r2SCAN gives La<sub>5</sub>O<sub>4</sub>(TeO<sub>3</sub>)<sub>2</sub>Br<sub>3</sub> [#12] an electron effective mass for density of states calculations of 3.0 m₀, a 300 K effective density of conduction-band states N<sub>C</sub> of 1.3e+20 per cm³, a gap to the next-higher conduction band of 0.42 eV, a hole eff. mass of 4.9 m₀, a hole DOS effective mass of 14 m₀ and a 300 K effective density of valence-band states N<sub>V</sub> of 1.3e+21 per cm³.

r2SCAN predicts that the interface between Ni<sub>3</sub>Sc and a-HfO<sub>2</sub> (remark: a learned potential made the glass) has a metal work function after separation from the dielectric of 3.392 eV and a rigid work of separation of 3.243 J/m².

r2SCAN+rVV10 gives Sr<sub>2</sub>MnSbSe<sub>5</sub> [#36] an elastic stiffness C11 of 75.5 GPa, an elastic stiffness C12 of 29.3 GPa, an elastic stiffness C13 of 37.8 GPa, an elastic stiffness C22 of 62.7 GPa, an elastic stiffness C23 of 32.1 GPa and an elastic stiffness C33 of 57.3 GPa.

r2SCAN predicts that Sm-type Li has an electronic DOS at the Fermi energy of 0.46 per eV per atom.